DFT results

CaZn2Si2 (I4/mmm); PBEsol+D3; unit cell volume (Z = 2) 171.4 Å³